Simulation summary

Within G0W0@r²SCAN, with spin-orbit coupling where it matters, at 300 K, Ga2SbP (I-42d) is found to have a density-of-states mass of the holes by G0W0 of 0.37 mₑ.